Simulation summary

Formula & Space group & Theory & Remark & Result \\
\hline
BaCuLaSeTe2 & Cmcm & HSE06 + spin-orbit coupling & - & undoped carriers of each sign (600 K) 2.7e+14 per cm³; undoped carriers of each sign (900 K) 2.9e+16 per cm³ \\
MgAgAs-type AuSnTm & - & HSE06 & - & undoped carriers of each sign (300 K) 8.4e+17 per cm³; undoped carriers of each sign (600 K) 1.3e+19 per cm³; undoped carriers of each sign (900 K) 4.1e+19 per cm³ \\
NSbSr3 & P6_3/mmc & HSE06 + spin-orbit coupling & - & undoped carriers of each sign (900 K) 5.1e+15 per cm³ \\
Ba2HfZrS6 & Fm-3m & r2SCAN + spin-orbit coupling & The undoped crystal's own electrons and holes change the coefficient by 10 μV/K or more up to 10¹⁹ per cm³ at 900 K, and the second set's often at heavier doping and lower temperature too. Those values, of which some even have their sign reversed, hang on the gap, and on giving electrons and holes the same relaxation time. r2SCAN usually makes a gap too narrow. HSE06 gives these bands a gap of 1.25 eV & undoped carriers of each sign (600 K) 4e+16 per cm³; undoped carriers of each sign (900 K) 1.2e+18 per cm³ \\
Pb2Se5 & P1 & r2SCAN + spin-orbit coupling & The undoped crystal's own electrons and holes change the coefficient by 10 μV/K or more up to 10¹⁸ per cm³ at 300 K, up to 10¹⁹ at 600 K and up to 10²⁰ at 900 K, and the second set's often at heavier doping and lower temperature too. Those values, of which some even have their sign reversed, hang on the gap, and on giving electrons and holes the same relaxation time. r2SCAN usually makes a gap too narrow. HSE06 gives these bands a gap of 0.59 eV & undoped carriers of each sign (300 K) 2e+17 per cm³; undoped carriers of each sign (600 K) 6.9e+18 per cm³; undoped carriers of each sign (900 K) 3.3e+19 per cm³ \\
AsPSnZn & I2_12_12_1 & r2SCAN + spin-orbit coupling & The undoped crystal's own electrons and holes change the coefficient by 10 μV/K or more up to 10¹⁸ per cm³ at 900 K, and the second set's often at heavier doping and lower temperature too. Those values hang on the gap, and on giving electrons and holes the same relaxation time. r2SCAN usually makes a gap too narrow. HSE06 gives these bands a gap of 1.13 eV & undoped carriers of each sign (600 K) 8e+15 per cm³; undoped carriers of each sign (900 K) 2e+17 per cm³ \\
FeSi-type GeRu & - & HSE06 + spin-orbit coupling & - & undoped carriers of each sign (300 K) 1.4e+16 per cm³; undoped carriers of each sign (600 K) 6e+18 per cm³; undoped carriers of each sign (900 K) 5.4e+19 per cm³ \\
BaBi2Sr2 & P-3m1 & HSE06 + spin-orbit coupling & - & undoped carriers of each sign (600 K) 1.2e+15 per cm³; undoped carriers of each sign (900 K) 1.2e+17 per cm³ \\
HfNi4Sb4Zr2 & I-42m & HSE06 + spin-orbit coupling & - & undoped carriers of each sign (600 K) 5.1e+16 per cm³; undoped carriers of each sign (900 K) 1.5e+18 per cm³ \\
SbScSe3 & P2_1/m & r2SCAN + spin-orbit coupling & The undoped crystal's own electrons and holes change the coefficient by 10 μV/K or more up to 10¹⁸ per cm³ at 900 K, and the second set's often at heavier doping and lower temperature too. Those values hang on the gap, and on giving electrons and holes the same relaxation time. r2SCAN usually makes a gap too narrow. HSE06 gives these bands a gap of 1.08 eV & undoped carriers of each sign (600 K) 4.2e+16 per cm³; undoped carriers of each sign (900 K) 9.3e+17 per cm³ \\
PdSe6Br2 & P-1 & r2SCAN + spin-orbit coupling & The undoped crystal's own electrons and holes change the coefficient by 10 μV/K or more up to 10¹⁹ per cm³ at 900 K, and the second set's often at heavier doping and lower temperature too. Those values hang on the gap, and on giving electrons and holes the same relaxation time. r2SCAN usually makes a gap too narrow. HSE06 gives these bands a gap of 1.60 eV & undoped carriers of each sign (600 K) 3.6e+16 per cm³; undoped carriers of each sign (900 K) 1.4e+18 per cm³ \\
Ag3SbSe4 & I-42m & r2SCAN + spin-orbit coupling & The undoped crystal's own electrons and holes change the coefficient by 10 μV/K or more up to 10¹⁹ per cm³ at 300 K, up to 10²⁰ at 600 K and up to 10²⁰ at 900 K, and the second set's often at heavier doping and lower temperature too. Those values, of which some even have their sign reversed, hang on the gap, and on giving electrons and holes the same relaxation time. r2SCAN can close a real gap. HSE06 gives these bands a gap of 0.45 eV & undoped carriers of each sign (300 K) 1.4e+18 per cm³; undoped carriers of each sign (600 K) 7.4e+18 per cm³; undoped carriers of each sign (900 K) 2.7e+19 per cm³ \\
GaAl4Sb5 & Imm2 & r2SCAN + spin-orbit coupling & The undoped crystal's own electrons and holes change the coefficient by 10 μV/K or more up to 10¹⁸ per cm³ at 900 K, and the second set's often at heavier doping and lower temperature too. Those values hang on the gap, and on giving electrons and holes the same relaxation time. r2SCAN usually makes a gap too narrow. HSE06 gives these bands a gap of 1.38 eV & undoped carriers of each sign (600 K) 1e+15 per cm³; undoped carriers of each sign (900 K) 7.9e+16 per cm³ \\
GaRh2SbTa2 & I-42d & r2SCAN + spin-orbit coupling & The undoped crystal's own electrons and holes change the coefficient by 10 μV/K or more up to 10¹⁹ per cm³ at 900 K, and the second set's often at heavier doping and lower temperature too. Those values, of which some even have their sign reversed, hang on the gap, and on giving electrons and holes the same relaxation time. HSE06 gives these bands a gap of 1.27 eV & undoped carriers of each sign (600 K) 1.4e+16 per cm³; undoped carriers of each sign (900 K) 7.2e+17 per cm³ \\
PbTe & P6_3/mmc & r2SCAN + spin-orbit coupling & The undoped crystal's own electrons and holes change the coefficient by 10 μV/K or more up to 10²⁰ per cm³ at 300 K, up to 10²¹ at 600 K and up to 10²¹ at 900 K, and the second set's often at heavier doping and lower temperature too. Those values hang on the overlap, and on giving electrons and holes the same relaxation time. r2SCAN can close a real gap. HSE06 gives these bands no gap & undoped carriers of each sign (300 K) 3.1e+19 per cm³; undoped carriers of each sign (600 K) 6.1e+19 per cm³; undoped carriers of each sign (900 K) 1.1e+20 per cm³ \\
β-SnSe & Cmcm & HSE06 + spin-orbit coupling & - & undoped carriers of each sign (300 K) 7.3e+14 per cm³; undoped carriers of each sign (600 K) 1.8e+17 per cm³; undoped carriers of each sign (900 K) 1.8e+18 per cm³ \\
CaO7P2Pd & Imma & r2SCAN + spin-orbit coupling & The undoped crystal's own electrons and holes change the coefficient by 10 μV/K or more up to 10¹⁸ per cm³ at 600 K and up to 10¹⁹ at 900 K, and the second set's often at heavier doping and lower temperature too. Those values hang on the gap, and on giving electrons and holes the same relaxation time. r2SCAN usually makes a gap too narrow. HSE06 gives these bands a gap of 2.38 eV & undoped carriers of each sign (600 K) 5e+17 per cm³; undoped carriers of each sign (900 K) 8.9e+18 per cm³ \\
CdHgS2 & P3m1 & r2SCAN + spin-orbit coupling & The undoped crystal's own electrons and holes change the coefficient by 10 μV/K or more up to 10¹⁸ per cm³ at 600 K and up to 10¹⁹ at 900 K, and the second set's often at heavier doping and lower temperature too. Those values, of which some even have their sign reversed, hang on the gap, and on giving electrons and holes the same relaxation time. r2SCAN usually makes a gap too narrow. HSE06 gives these bands a gap of 1.17 eV & undoped carriers of each sign (600 K) 6.2e+16 per cm³; undoped carriers of each sign (900 K) 7.9e+17 per cm³ \\
Ba2Cu2ThS5 & C2/m & HSE06 + spin-orbit coupling & - & undoped carriers of each sign (900 K) 2.9e+15 per cm³ \\
CaPt3O6 & Cmmm & HSE06 + spin-orbit coupling & - & undoped carriers of each sign (600 K) 2.5e+16 per cm³; undoped carriers of each sign (900 K) 1.1e+18 per cm³ \\
Ba5O2P2 & Ima2 & r2SCAN + spin-orbit coupling & - & undoped carriers of each sign (900 K) 2e+16 per cm³ \\
Al3GaP4 & P-43m & r2SCAN + spin-orbit coupling & - & undoped carriers of each sign (900 K) 1e+15 per cm³ \\
Cu2GeS2Se2Zn & Pmn2_1 & r2SCAN + spin-orbit coupling & The undoped crystal's own electrons and holes change the coefficient by 10 μV/K or more up to 10¹⁸ per cm³ at 600 K and up to 10¹⁹ at 900 K, and the second set's often at heavier doping and lower temperature too. Those values, of which some even have their sign reversed, hang on the gap, and on giving electrons and holes the same relaxation time. r2SCAN usually makes a gap too narrow. HSE06 gives these bands a gap of 1.45 eV & undoped carriers of each sign (600 K) 4.6e+16 per cm³; undoped carriers of each sign (900 K) 8.7e+17 per cm³ \\
Zr2Pt2AlSb & I-42d & HSE06 + spin-orbit coupling & - & undoped carriers of each sign (900 K) 8.2e+16 per cm³ \\